Simulation summary

We ran r2SCAN+rVV10 on triclinic C10H8F2O2 (P-1) and found that its electron density of states mass is 10 m_e, its effective density of conduction states at 300 K is 8.4e+20 per cm³, its distance to the next conduction band is 0.31 eV, its hole mass is 13 m_e, its hole density of states mass is 11 m_e and its effective density of valence states at 300 K is 9.1e+20 per cm³.
We ran DFT (r2SCAN) on hexagonal TaRuSi (P-62m) and found that its interband ε2 (3 eV) is 19 and its interband ε2 (5 eV) is 9.4.
When 3C-SiC(001) covered by yttrium monoselenide is calculated with r2SCAN with HSE06 band edges (remark: this method failed its lab check), the electron barrier is 0.86 eV and the hole barrier is 1.36 eV.
When orthorhombic Cu3VO6 (Cmc2_1) is calculated with DFT (r2SCAN), the mean electron effective mass is 3.50 m_e.
We ran DFT (r2SCAN) on rhombohedral SrRhSi2 (R-3m) and found that its plasma frequency is 4.42 eV, its rms Fermi velocity is 4.98 ×10⁵ m/s, its resistivity times mean free path is 13.9 ×10⁻¹⁶ Ω m², its lowest plasma frequency is 2.64 eV, its highest plasma frequency is 5.08 eV and its resistivity times mean free path along best axis is 11.2 ×10⁻¹⁶ Ω m².
We ran DFT (r2SCAN) on tetragonal CaMg2Si2 (I4/mmm) and found that its absorption of a small sphere in water (400 to 700 nm) is 12 μm²/μm³ and its absorption of a small sphere in water (700 to 1350 nm) is 3.8 μm²/μm³.
We ran MVS on tetragonal SnS(001) (P4/nmm) (5.7 Å slab) and found that its surface ionization energy is 4.81 eV. Measurements on SnS (Pnma) find a surface ionisation energy of 4.71 eV (single crystal, 300 K, XPS).
We ran hybrid DFT (HSE06) on S on Hg's site in HgCdS2 (Pmn21) (remark: further charges may be stable) and found that its transition level above valence band (+2/+1) is 0.20 eV, its transition level below conduction band (+2/+1) is 1.04 eV, its transition level above valence band (+1/0) is 0.66 eV and its transition level below conduction band (+1/0) is 0.58 eV.